DFT results

monoclinic C1 Ru2 Si2 Y2 (space group C2/m) | DFT-r2SCAN | E_above_hull 0.0 meV/atom | cohesive energy Ec 6.25 eV atom⁻¹ | DOS at EF 0.42 per eV per atom | γ_band 6.86 mJ/(mol K²) | density 6.34 g/cc
tetragonal intermetallic MgNb₂Ru₃ (space group P4/mmm) | DFT-r2SCAN | E_above_hull 0.0 meV/atom | cohesive energy Ec 5.94 eV atom⁻¹ | DOS at EF 0.26 per eV per atom | γ_band 3.72 mJ/(mol K²) | density 9.08 g/cc
tetragonal barium ruthenium oxide (BaRu₆O₁₂) (space group P4/n) | DFT-r2SCAN | E_above_hull 13 meV/atom | cohesive energy Ec 5.26 eV atom⁻¹ | DOS at EF 0.30 per eV per atom | γ_band 13.3 mJ/(mol K²) | density 6.73 g/cc
tetragonal mercury zinc telluride (Hg₃ZnTe₄) (space group I4̄2m) | r²SCAN+rVV10 | E_above_hull 4 meV/atom | cohesive energy Ec 1.99 eV atom⁻¹ | DOS at EF 0.001 per eV per atom | γ_band 0.024 mJ/(mol K²) | density 7.43 g/cc | formation energy with SOC -0.262 eV atom⁻¹
CeFeSi-type TbTiGe | DFT-r2SCAN | E_above_hull 0.0 meV/atom | DOS at EF 0.38 per eV per atom | γ_band 2.64 mJ/(mol K²) | density 7.31 g/cc | total magnetization excluding 4f moments 0.47 μB per formula unit
TiZn (space group Pmma) | DFT-r2SCAN | E_above_hull 25 meV/atom | cohesive energy Ec 3.32 eV atom⁻¹ | DOS at EF 0.56 per eV per atom | γ_band 2.66 mJ/(mol K²) | density 6.07 g/cc
tetragonal calcium antimonide (Ca₁₁Sb₁₀) (space group I4/mmm) | r²SCAN+rVV10 | E_above_hull 11 meV/atom | cohesive energy Ec 3.62 eV atom⁻¹ | DOS at EF 0.25 per eV per atom | γ_band 12.2 mJ/(mol K²) | density 4.47 g/cc | formation energy with SOC -1.128 eV atom⁻¹
tetragonal intermetallic HfNb₂ (space group I4/mmm) | DFT-r2SCAN | E_above_hull 42 meV/atom | cohesive energy Ec 6.37 eV atom⁻¹ | DOS at EF 1.33 per eV per atom | γ_band 9.42 mJ/(mol K²) | density 10.38 g/cc | formation energy with SOC 0.038 eV atom⁻¹
NiIr2Zn5 (space group I4/mmm) | DFT-r2SCAN | E_above_hull 56 meV/atom | cohesive energy Ec 3.51 eV atom⁻¹ | DOS at EF 0.29 per eV per atom | γ_band 5.44 mJ/(mol K²) | density 12.16 g/cc | formation energy with SOC -0.220 eV atom⁻¹
Fe3NiIr2 (space group Cmmm) | DFT-r2SCAN | E_above_hull 48 meV/atom | cohesive energy Ec 5.61 eV atom⁻¹ | DOS at EF 0.50 per eV per atom | γ_band 7.14 mJ/(mol K²) | density 13.35 g/cc | formation energy with SOC -0.125 eV atom⁻¹
tetragonal strontium platinum zinc germanide (Sr₂Pt₃ZnGe₄) (space group P4̄m2) | DFT-r2SCAN | E_above_hull 11 meV/atom | cohesive energy Ec 4.52 eV atom⁻¹ | DOS at EF 0.39 per eV per atom | γ_band 9.1 mJ/(mol K²) | density 9.39 g/cc | formation energy with SOC -0.741 eV atom⁻¹
tetragonal strontium platinum copper germanide (Sr₂Pt₃CuGe₄) (space group P4̄m2) | DFT-r2SCAN | E_above_hull 6 meV/atom | cohesive energy Ec 4.74 eV atom⁻¹ | DOS at EF 0.41 per eV per atom | γ_band 9.7 mJ/(mol K²) | density 9.51 g/cc | formation energy with SOC -0.726 eV atom⁻¹
MgHfPtCu (space group F-43m) | DFT-r2SCAN | E_above_hull 33 meV/atom | cohesive energy Ec 5.06 eV atom⁻¹ | DOS at EF 0.52 per eV per atom | γ_band 4.84 mJ/(mol K²) | density 11.69 g/cc | formation energy with SOC -0.639 eV atom⁻¹
Zr4RhZn (space group P4/mmm) | DFT-r2SCAN | E_above_hull 0.0 meV/atom | cohesive energy Ec 5.36 eV atom⁻¹ | DOS at EF 0.67 per eV per atom | γ_band 9.42 mJ/(mol K²) | density 7.45 g/cc
monoclinic zirconium niobium telluride (ZrNbTe₃) (space group C2/m) | r²SCAN+rVV10 | E_above_hull 50 meV/atom | cohesive energy Ec 4.84 eV atom⁻¹ | DOS at EF 0.28 per eV per atom | γ_band 3.30 mJ/(mol K²) | density 7.58 g/cc | formation energy with SOC -0.781 eV atom⁻¹
tetragonal Ag1 Ge4 Te5 (space group I4/mmm) | r²SCAN+rVV10 | E_above_hull 40 meV/atom | cohesive energy Ec 3.22 eV atom⁻¹ | DOS at EF 0.31 per eV per atom | γ_band 7.2 mJ/(mol K²) | density 6.73 g/cc | formation energy with SOC -0.021 eV atom⁻¹